Simulation summary

1. Ag2BiSbF8 (I4/mmm, No. 139): DFT (PBEsol) unit cell volume 353.4 Å³, number of atoms in the cell 24, volume per atom 14.73 Å³
2. SrAgCuSi2 (F222, No. 22): r2SCAN meta-GGA unit cell volume (Z = 4) 375.4 Å³
3. Co3AlSi3 (Ia-3d): r2SCAN meta-GGA unit cell volume (112 atoms) 1279 Å³
4. RbNbCl3 (P-6m2, No. 187): r2SCAN+rVV10 volume of the unit cell 255.8 Å³, number of atoms in the cell 10
5. GeTe (Pmn21, No. 31): optB86b-vdW unit cell volume 326.9 Å³, number of formula units Z 6, volume per atom 27.24 Å³
6. Ga2AlP3 (C222): PET-OMAD-S (machine-learned potential) volume of the conventional unit cell (24 atoms) 485.5 Å³
7. Pb2AlBiO6 (Fm-3m, No. 225): SOGGA unit cell volume (40 atoms) 505.9 Å³
8. Hf5Rh6Au (Immm, No. 71): r2SCAN meta-GGA cell volume V 404.2 Å³, number of atoms in the cell 24, volume per atom 16.84 Å³
9. tetragonal BaTiO3 (P4mm): DFT (PBE) cell volume V (Z = 1) 67.20 Å³
10. K2RbNbO4 (I-4, No. 82): MACE-MPA-0 (machine-learned potential) unit cell volume (Z = 2) 373.3 Å³
11. K2Ba2Te2O9 (P-3m1, No. 164): r2SCAN meta-GGA cell volume V 226.1 Å³, number of formula units Z 1, volume per atom 15.07 Å³
12. MgAu5In2 (I4/mmm, No. 139): r2SCAN meta-GGA unit cell volume (16 atoms) 298.2 Å³
13. FePdSn2O6 (Cmmm): r2SCAN+U unit cell volume (Z = 2) 242.4 Å³
14. Y3N2 (C2/m): r2SCAN+rVV10 volume of the conventional unit cell 362.4 Å³, number of formula units Z 4, volume per atom 18.12 Å³
15. SiC (P-6m2, No. 187): GFN1-xTB (tight binding) conventional cell volume (2 atoms) 19.55 Å³
16. Hg3CdSe4 (R3m, No. 160): Stillinger-Weber (force field) unit-cell volume (hexagonal axes) 672.8 Å³, number of formula units Z 3